Calculated properties

Compound  Space group  Case  Functional  Result
Zn4MnSe4S  No. 44  -  r2SCAN  modulus of rigidity (G) 27.0 GPa; E 71.1 GPa; transverse contraction ratio 0.32; calculated density 4.90 g/cm^3; inverse volume compressibility 64.6 GPa; universal anisotropy index A^U 0.82
NiTiTe2  No. 64  -  r²SCAN+rVV10  resistivity–mean free path product along the worst axis 170 ×10⁻¹⁶ Ω m²
CuGaI4  I-4  -  at 0 K, LDA  largest linear electro-optic coefficient at constant strain 8.14 pm/V; largest product of refractive index cubed and clamped Pockels coefficient 117.5 pm/V; maximum ratio of clamped n³r to the dielectric constant in the field direction 16.65 pm/V
YScInN3  No. 156  -1% (0001) biaxial strain  PBEsol  volume per atom 12.4 A^3/atom
Sr2Pd4In5  Fmmm  -  r2SCAN  ε″ (interband, 3 eV) 6.9; ε″ (interband, 5 eV) 4.7
Ba2Cu7(AsO4)6  No. 2  -  r²SCAN shifted to the HSE06 gap  refractive index in the long-wavelength limit 1.85; ε_∞ 3.43; index of refraction at 589 nm 1.89; birefringence in the long-wavelength limit 0.090; Δn at 589 nm 0.107; Abbe value 26
Y2ZrTe4  No. 12  -  r²SCAN+rVV10  elastic tensor component C46 2.8 GPa
C32H20N4  No. 2  -  r²SCAN+rVV10  elastic tensor component C24 6.0 GPa; elastic tensor component C25 -2.7 GPa; elastic tensor component C26 0.4 GPa; elastic tensor component C34 3.9 GPa; elastic tensor component C35 -6.5 GPa; elastic tensor component C36 0.5 GPa
ZnCd2Al3Bi3Se3  No. 8  constrained to the ZnCd2Al3Bi3Te3 lattice  SevenNet-0 (machine-learned potential)  softest optical mode frequency at q = 0 (negative if unstable) 37.11 cm^-1
Rb2NpPuO6  No. 225  -  r²SCAN+U  net magnetization 0.00 μB per atom
Ba2Au6GeSi  No. 12  -  r2SCAN  DOS at the Fermi level (SOC included) 0.36 per eV per atom
SrZnSb  No. 12  -  r²SCAN and r²SCAN+rVV10  wavenumber of the highest-lying longitudinal polar phonon 180 cm^-1